First-principles data

* SrCaPb in Pnma: HSE06 hybrid DFT κph(300 K) along a from HSE06 Boltzmann transport calculations 1.27 W/m·K, phononic thermal conductivity κph parallel to the crystallographic b axis at 300 K from the BTE at the HSE06 level 1.45 W/m·K, lattice thermal conductivity along the c axis at 300 K (BTE, HSE06) 1.26 W/m·K, phonon mean free path at which the normalized cumulative κL reaches 0.5 (BTE with HSE06, T = 300 K) 21.4 nm, average lattice thermal conductivity without isotope scattering at 300 K from the Boltzmann transport equation using HSE06 1.34 W/m·K, HSE06-BTE ratio of four-phonon to total scattering for heat-conducting modes at T = 300 K 11.0 %
* forsterite (Mg2SiO4) in Pnma: HSE06 hybrid DFT κph(300 K) along a from HSE06 Boltzmann transport calculations 5.60 W/m·K, phononic thermal conductivity κph parallel to the crystallographic b axis at 300 K from the BTE at the HSE06 level 10.66 W/m·K, lattice thermal conductivity along the c axis at 300 K (BTE, HSE06) 12.17 W/m·K, phonon mean free path at which the normalized cumulative κL reaches 0.5 (BTE with HSE06, T = 300 K) 25.2 nm, average lattice thermal conductivity without isotope scattering at 300 K from the Boltzmann transport equation using HSE06 9.66 W/m·K, HSE06-BTE ratio of four-phonon to total scattering for heat-conducting modes at T = 300 K 4.6 % [measured: thermal conductivity 5.15 W/(m K) (forsterite, 295 K), thermal conductivity 5.573 W/(m K) (forsterite)]